First-principles data

KNa2PO2S2 (space group C2) | DFT-r2SCAN | energy above hull (E<sub>hull</sub>): 35 meV atom⁻¹ | E<sub>coh</sub>: 3.99 eV atom⁻¹ | ρ<sub>calc</sub>: 2.24 g/cc
Cs2 F6 K1 Sc1 (space group #225) | DFT-r2SCAN | energy above hull (E<sub>hull</sub>): 0.0 meV atom⁻¹ | E<sub>coh</sub>: 4.75 eV atom⁻¹ | ρ<sub>calc</sub>: 3.99 g/cc
Cl6 Mg1 Pu1 (space group #12) | r2SCAN+rVV10 | energy above hull (E<sub>hull</sub>): 45 meV atom⁻¹ | E<sub>coh</sub>: 3.81 eV atom⁻¹ | ρ<sub>calc</sub>: 3.81 g/cc | ΔE<sub>f</sub> with SOC: -2.150 eV atom⁻¹
CdSeO<sub>3</sub> (cadmium selenite) (space group #62) | DFT-r2SCAN | energy above hull (E<sub>hull</sub>): 0.0 meV atom⁻¹ | E<sub>coh</sub>: 3.54 eV atom⁻¹ | ρ<sub>calc</sub>: 5.84 g/cc
Cl3 Gd2 H2 I1 (space group #156) | r2SCAN+rVV10 | energy above hull (E<sub>hull</sub>): 10 meV atom⁻¹ | E<sub>coh</sub>: 4.23 eV atom⁻¹ | ρ<sub>calc</sub>: 5.25 g/cc | ΔE<sub>f</sub> with SOC: -1.896 eV atom⁻¹
Ga1 Sr2 (space group #139) | r2SCAN+rVV10 | energy above hull (E<sub>hull</sub>): 39 meV atom⁻¹ | E<sub>coh</sub>: 2.61 eV atom⁻¹ | ρ<sub>calc</sub>: 3.69 g/cc
K2 O6 Os1 Tl2 (space group #12) | DFT-r2SCAN | energy above hull (E<sub>hull</sub>): 36 meV atom⁻¹ | E<sub>coh</sub>: 4.06 eV atom⁻¹ | ρ<sub>calc</sub>: 6.26 g/cc | ΔE<sub>f</sub> with SOC: -1.216 eV atom⁻¹
Ce1 Cl8 Cu2 K1 (space group #2) | r2SCAN+U | energy above hull (E<sub>hull</sub>): 94 meV atom⁻¹ | ρ<sub>calc</sub>: 2.83 g/cc
Ba1 Mn1 Pb1 S3 (space group #63) | r2SCAN+rVV10 | energy above hull (E<sub>hull</sub>): 76 meV atom⁻¹ | E<sub>coh</sub>: 4.37 eV atom⁻¹ | ρ<sub>calc</sub>: 5.20 g/cc | ΔE<sub>f</sub> with SOC: -1.321 eV atom⁻¹
C<sub>20</sub>H<sub>28</sub>CuNa<sub>2</sub>O<sub>26</sub> (space group #12) | r2SCAN+rVV10 | energy above hull (E<sub>hull</sub>): 95 meV atom⁻¹ | E<sub>coh</sub>: 4.79 eV atom⁻¹ | ρ<sub>calc</sub>: 1.86 g/cc
Ba1 N4 Nb2 (space group #9) | DFT-r2SCAN | energy above hull (E<sub>hull</sub>): 39 meV atom⁻¹ | E<sub>coh</sub>: 6.02 eV atom⁻¹ | ρ<sub>calc</sub>: 4.65 g/cc
NaTl2BiF6 (space group P21/c) | DFT-r2SCAN | energy above hull (E<sub>hull</sub>): 33 meV atom⁻¹ | E<sub>coh</sub>: 3.66 eV atom⁻¹ | ρ<sub>calc</sub>: 7.01 g/cc | ΔE<sub>f</sub> with SOC: -2.280 eV atom⁻¹
As1 Ba6 P3 (space group #146) | r2SCAN+rVV10 | energy above hull (E<sub>hull</sub>): 70 meV atom⁻¹ | E<sub>coh</sub>: 3.92 eV atom⁻¹ | ρ<sub>calc</sub>: 3.98 g/cc
Li3Zn2SbO6 (space group C2/m) | DFT-r2SCAN | energy above hull (E<sub>hull</sub>): 13 meV atom⁻¹ | E<sub>coh</sub>: 4.15 eV atom⁻¹ | ρ<sub>calc</sub>: 5.32 g/cc | ΔE<sub>f</sub> with SOC: -1.877 eV atom⁻¹
Ba1 I1 O6 Sc1 (space group #149) | DFT-r2SCAN | energy above hull (E<sub>hull</sub>): 0.0 meV atom⁻¹ | E<sub>coh</sub>: 4.80 eV atom⁻¹ | ρ<sub>calc</sub>: 4.73 g/cc | ΔE<sub>f</sub> with SOC: -2.078 eV atom⁻¹
Cr2 K2 O6 Sn1 (space group #12) | r2SCAN+U | energy above hull (E<sub>hull</sub>): 0.0 meV atom⁻¹ | ρ<sub>calc</sub>: 4.39 g/cc | ΔE<sub>f</sub> with SOC: -2.142 eV atom⁻¹
Hg3 K2 S8 Sn2 (space group #41) | r2SCAN+rVV10 | energy above hull (E<sub>hull</sub>): 1 meV atom⁻¹ | E<sub>coh</sub>: 3.03 eV atom⁻¹ | ρ<sub>calc</sub>: 4.80 g/cc | ΔE<sub>f</sub> with SOC: -0.656 eV atom⁻¹; vs lab value: density 4.816 g/cm³ (α, orthorhombic, X-ray density)
C<sub>4</sub>H<sub>5</sub>O<sub>2</sub>N<sub>3</sub> (space group #4) | r2SCAN+rVV10 | energy above hull (E<sub>hull</sub>): 168 meV atom⁻¹ | E<sub>coh</sub>: 4.84 eV atom⁻¹ | ρ<sub>calc</sub>: 1.78 g/cc
Na2OsBr6 (space group P21/c) | r2SCAN+rVV10 | energy above hull (E<sub>hull</sub>): 7 meV atom⁻¹ | E<sub>coh</sub>: 3.11 eV atom⁻¹ | ρ<sub>calc</sub>: 4.94 g/cc | ΔE<sub>f</sub> with SOC: -0.921 eV atom⁻¹
C<sub>11</sub>H<sub>21</sub>NO<sub>7</sub> (space group #4) | r2SCAN+rVV10 | energy above hull (E<sub>hull</sub>): 152 meV atom⁻¹ | E<sub>coh</sub>: 4.44 eV atom⁻¹ | ρ<sub>calc</sub>: 1.43 g/cc
Bi1 O6 Ra2 Sm1 (space group #225) | DFT-r2SCAN (remark: 4f levels left out) | energy above hull (E<sub>hull</sub>): 0.0 meV atom⁻¹ | ρ<sub>calc</sub>: 8.90 g/cc | ΔE<sub>f</sub> with SOC: -2.525 eV atom⁻¹
Bi4 S5 Te1 (space group #12) | r2SCAN+rVV10 | energy above hull (E<sub>hull</sub>): 134 meV atom⁻¹ | E<sub>coh</sub>: 3.10 eV atom⁻¹ | ρ<sub>calc</sub>: 6.31 g/cc | ΔE<sub>f</sub> with SOC: -0.173 eV atom⁻¹
Cu1 La1 Se2 Sr1 Te1 (space group #63) | r2SCAN+rVV10 | energy above hull (E<sub>hull</sub>): 55 meV atom⁻¹ | E<sub>coh</sub>: 4.73 eV atom⁻¹ | ρ<sub>calc</sub>: 5.54 g/cc | ΔE<sub>f</sub> with SOC: -1.687 eV atom⁻¹
Na<sub>5</sub>Cm<sub>4</sub>Si<sub>4</sub>O<sub>16</sub>F (space group #82) | DFT-r2SCAN | energy above hull (E<sub>hull</sub>): 0.0 meV atom⁻¹ | E<sub>coh</sub>: 5.93 eV atom⁻¹ | ρ<sub>calc</sub>: 6.42 g/cc | net magnetisation: 0.00 μB per formula unit | ΔE<sub>f</sub> with SOC: -3.064 eV atom⁻¹